Simulation summary

double perovskite La2MgTiO6 by rVV10 -> cell volume 251.8 Å³, number of formula units Z 2
LiTlO [C2/m] by rVV10 -> volume of the conventional unit cell (12 atoms) 204.7 Å³, volume per atom 17.06 Å³
In3GaO6 [#146] by PET-OMat-S (machine-learned potential) -> volume of the conventional unit cell (hexagonal axes) 372.4 Å³, number of formula units Z 3
Bi3SiO7 [#173] by DFT-r2SCAN -> unit cell volume 306.0 Å³, number of formula units Z 2
NiAgB2F8 [P-3m1] by DFT-PBEsol -> conventional cell volume 158.8 Å³, number of formula units Z 1
NaLiTiF6 [#149] by PET-MAD-S 1.6 (machine-learned potential) -> cell volume (Z = 1) 102.2 Å³
Zn3Si7P6 [#217] by LAK -> unit cell volume (64 atoms) 1264 Å³, volume per atom 19.75 Å³
WC [#166] by DFT-r2SCAN -> volume of the unit cell (hexagonal axes) 562.1 Å³, number of formula units Z 27, volume per atom 10.41 Å³